DFT results

Formula & Symmetry & experimental value & Functional & Result \\
\hline
Cs3Y3USe8 & R-3m & - & r2SCAN+rVV10 shifted to the HSE06 gap & refractive index at 589 nm (E ⊥ c) 2.30; refractive index for 589 nm light polarised parallel to the c-axis 2.12 \\
Rb₂FeCrSe₄ & Fddd & - & r2SCAN+rVV10 shifted to the HSE06 gap & calculated E_onset − Eg 0.18 eV; lowest photon energy with direct absorption coefficient α_dir ≥ 10 μm⁻¹ 2.57 eV; maximum theoretical PV efficiency for a 0.5-micrometer-thick absorber (direct absorption only) 22.4 % \\
MnCo₃Si₄ (31̄2̄1) & R3 & - & r2SCAN meta-GGA & γ_surf 2.0 J m⁻² \\
ZrNbN₂ & Pmma & - & MS-B86bl & N(E) within ~0.2 eV of EF 0.435 states/eV per atom \\
Ta₂Au₃ & I4/mmm & - & PET-MAD-S 1.6 (machine-learned potential) & formation energy per atom -0.1 eV/atom \\
CsZnAs & P63/mmc & - & GGA-PBEsol & lowest ω_opt(Γ) (< 0 if imaginary) 41.35 cm^-1 \\
CaSO4 & P6222 & CaSO4 (anhydrite, Cmcm): longitudinal speed of sound = 6.01 km/s, transverse speed of sound = 3.4 km/s & r2SCAN meta-GGA & K/G 1.77; P-wave velocity VP 6.74 km s⁻¹; shear-wave speed cs 3.83 km s⁻¹; average sound velocity 4.25 km s⁻¹; Debye characteristic temperature 517 K; minimal lattice thermal conductivity (k_min) 1.3 W/(m K) \\
Li₁₀PbSi₂O₁₀ & C2/m & - & HSE06 hybrid DFT & calculated electronic band gap 4.0 eV \\